Calculated properties

| Formula | Space group | System | Functional | Remark | Result |
|---|---|---|---|---|---|
| Ce₆Os₂Pb | C2/m | Os-189 Mossbauer data | r2SCAN meta-GGA | - | isomer shift against a source of ¹⁸⁹Ir (Os) -1.84 mm/s |
| Ca2Ru2O7 | Fd-3m | - | r2SCAN meta-GGA | - | elastic constant (C11) 275 GPa; elastic constant (C12) 114 GPa; elastic constant (C44) 106 GPa |
| PtS₃SeW | Pm | - | r2SCAN meta-GGA | - | density of states within about 0.2 eV of the Fermi level 0.372 states/eV per atom |
| F₁₃Na₅Zr₂ | C2/m | - | r2SCAN meta-GGA | - | elastic constant (C46) 4.2 GPa |
| CaGe₂SrZn₂ | P3̄m1 | - | r2SCAN meta-GGA | - | volume 23.0 Å³/atom |
| Cl₄HgMn | R3̄m | - | HSE06 hybrid DFT | - | sizes of the largest moments within atomic spheres (Mn) 4.53 μB |
| K₇P₄Zr | Pmn2₁ | - | r2SCAN+rVV10 | - | field gradient Vzz (Zr) 1.50 ×10²¹ V/m²; field gradient's asymmetry (Zr) 0.72; quadrupole coupling size (Zr) 6.37 MHz; highest NQR line (Zr) 1.76 MHz |
| CaYIr6B4 | Pmmm | - | r2SCAN meta-GGA | - | field gradient Vzz (Ca) 4.41 ×10²¹ V/m²; field gradient's asymmetry (Ca) 0.10; quadrupole coupling size (Ca) 4.35 MHz; highest NQR line (Ca) 0.931 MHz; field gradient Vzz (Y) 10.7 ×10²¹ V/m²; field gradient's asymmetry (Y) 0.11 |
| BiIn₃O₈Sr₂ | R3m | - | r2SCAN meta-GGA | - | vibrational free energy (50 K) 52 meV/atom; vibrational free energy (100 K) 49 meV/atom; vibrational free energy (200 K) 37 meV/atom; vibrational free energy (298 K) 15 meV/atom; vibrational free energy (600 K) -89 meV/atom; vibrational free energy (1000 K) -284 meV/atom |
| ZnRu2O6 | P321 | - | r2SCAN meta-GGA | - | log moment slope with log volume 1.19; hydrostatic bulk modulus 225 GPa |
| F₃KPb | Pmmn | - | DFT (PBEsol) | - | mean electronic relative permittivity 2.556; long-wavelength refractive index (mean over directions) 1.599 |
| PSc₆Se₃Si₂ | C2/m | - | r2SCAN meta-GGA | - | formation energy -1.51 eV/atom |
| Ni₄Rh₅ | I4/mmm | - | r2SCAN meta-GGA | - | interband ε2 (0.5 eV) 179; interband ε2 (0.75 eV) 94; interband ε2 (1 eV) 63; interband ε2 (1.25 eV) 53; interband ε2 (1.5 eV) 42; interband ε2 (2 eV) 30 |
| B₂NdOs₂ | Fddd | - | r2SCAN meta-GGA | - | elastic constant (C11) 286 GPa; elastic constant (C12) 156 GPa; elastic constant (C13) 194 GPa; elastic constant (C22) 362 GPa; elastic constant (C23) 120 GPa; elastic constant (C33) 273 GPa |
| Pr4Ga2O9 | P21/c | interstitial Ga | r2SCAN with HSE06 band edges | further charges may be stable; 4f levels left out | transition level above valence band (+3/+1) 2.75 eV; transition level below conduction band (+3/+1) 2.40 eV |
| AuLaS₂ | Pc | - | r2SCAN+rVV10 | - | elastic constant (C46) 0.6 GPa |